Simulation summary

CeCrTiO6 (P42nm) was studied in r²SCAN with spin–orbit coupling, where its spin-only saturation magnetization μ₀M_s equals 0.22 T. Within HSE, Mg3Se2S (P63/mmc) is found to have an E_f of -1.44 eV per atom. Within r²SCAN+rVV10, I-42d ZnGeAs2(110) on F-43m GaAs(110) is found to have an interfacial separation energy per unit area of 1.67 J m-2, a closest atomic contact across the interface of 2.42 angstrom and an interface dipole potential step of 0.08 eV. FeHfF6 (P-1) was studied in r²SCAN+U, where its mass density equals 4.75 g/cm^3. A Cu vacancy in CuBSeS (No. 9) was studied in DD-RSH-CAM, where its acceptor ionization energy (0/-1) equals 0.07 eV and its trap depth Ec − Et (0/-1) equals 2.61 eV. Within r²SCAN+rVV10, the (110) surface of NaNbS6 (Cc) is found to have a γ_surf of 0.22 J m-2. PtC10N2H8Cl4 (No. 2) was studied in r²SCAN+rVV10, where its K0 equals 14 GPa. Within r²SCAN, ruthenium aluminum germanide (Ru4Al3Ge) (No. 47) is found to have a nearest-neighbour Ru–Al distance of 2.54 angstrom and a nearest-neighbour Ru–Ge distance of 2.54 angstrom. Within r²SCAN with spin–orbit coupling, Ca2BiTaO6 (Cmc21) is found to have a magnitude of the valence-band spin splitting of 3 meV and a conduction-band spin splitting Δc of 73 meV. Within r²SCAN, ordered Ba2.5Sr2.5In (No. 12) is found to have an E_f of -0.17 eV per atom. manganese indium boride (Mn6In2B) (No. 225) was studied in r²SCAN, where its atomic volume equals 15.2 Å³/atom. Within optB86b-vdW, AsS2 (No. 5) is found to have a barrier height for layer gliding of 4.09 meV/Å^2 and an interlayer slip barrier (harder-to-shear interface if there are two) of 4.09 meV/Å^2. Pt7AlSi2 (I4/mmm) was studied in r²SCAN, where its calculated E_gap equals 0.00 eV. Hf4In5Al2 (P2/m) was studied in r²SCAN, where its shortest Al–Al distance equals 2.63 angstrom, its nearest-neighbour In–Al distance equals 2.82 angstrom, its nearest-neighbour Hf–Al distance equals 2.90 angstrom and its shortest In–In distance equals 2.97 angstrom. Within r²SCAN, the (001) facet of lutetium nickel silicide (LuNi2Si2) (No. 139) (outermost layer half a plane of Lu, subsurface Si) is found to have a γ_surf of 2.07 J m-2. The (110) surface of Mg2Y3 (P4/mmm) (10.4 Å film) was studied in HSE, where its calculated E_gap equals 0.00 eV. Zr6As2S (No. 12) was studied in r²SCAN, where its unscreened Drude ħω_p equals 2.61 eV, its minimum principal-axis bare plasma energy ħω_p,min equals 2.14 eV, its lowest plasmon excitation energy equals 18.35 eV, its solar absorptivity of the opaque material equals 45 %, its visible light transmission (VLT) through a 10 nm film equals 23 % and its spectral width of the hyperbolic regime equals 0.00 eV. In2Al3As4Bi (No. 160) was studied in PET-OMAD-S (machine-learned potential), where its E_f equals -0.21 eV per atom. Na2SrAg2Sb2 (R-3m) was studied in HSE, where its calculated E_gap equals 0.39 eV. Within r²SCAN+U, Co2CaSi4O12 (No. 5) is found to have an a-axis hole mass mh,a of 1.9 mₑ and an effective hole mass parallel to b of 2.1 mₑ. Within r²SCAN, osmium-189 Mössbauer spectra of potassium iridium osmium oxide (K2IrOs3O12) (No. 5) is found to have an average isomer shift relative to a ¹⁸⁹Ir source of -0.74 mm/s. the Sc-Hf-Ni compound ScHf3Ni12 (No. 123) was studied in r²SCAN, where its wavelength of the dip in reflectivity equals 460 nm and its reflectivity at the dip equals 58 %. AlZr4AsN2 (No. 187) was studied in PET-MAD-S 1.6 (machine-learned potential), where its lowest zone-centre optic mode frequency (negative when imaginary) equals 92.96 cm^-1. Within r²SCAN, the Ta-V-Al compound Ta2V3Al (No. 166) is found to have an ε2 at 3 eV excluding the intraband (Drude) term of 18 and an ε2 at 5 eV excluding the intraband (Drude) term of 12.